Simulation summary

trigonal Rh$_2$SrBa$_3$O$_8$ in P$\bar{3}$m1, trigonal by DFT (PBEsol) => volume of the conventional unit cell 233.8 Å³, number of formula units Z 1
LaReSi in P4/nmm by DFT (r2SCAN) => volume of the conventional unit cell (Z = 2) 129.5 Å³
double perovskite cesium sodium iron chloride in Fm$\bar{3}$m, cubic by r2SCAN+U+rVV10 => volume of the conventional unit cell 1080 Å³, number of atoms in the cell 40, volume per atom 27.01 Å³
Ra2AmMoO6 in Fmmm by r2SCAN+U => volume of the conventional unit cell 636.0 Å³, number of atoms in the cell 40
antifluorite disodium oxide by PET-OMAD-S (machine-learned potential) => volume of the conventional unit cell (Z = 4) 170.1 Å³
orthorhombic NbTiSi$_4$ in Pmma, orthorhombic by PET-MAD-S 1.6 (machine-learned potential) => volume of the conventional unit cell 173.2 Å³, number of formula units Z 2, volume per atom 14.43 Å³
monoclinic Pd$_4$Rh in C2/m, monoclinic by DFT (PBEsol) (remark: doubtful: it relaxed to a cell whose proportions differ from the given one's by over 8%) => volume of the conventional unit cell 143.3 Å³, number of atoms in the cell 10
Ca₃AsBr₂Cl in P4/mmm by r2SCAN+rVV10 => volume of the conventional unit cell 198.5 Å³, number of atoms in the cell 7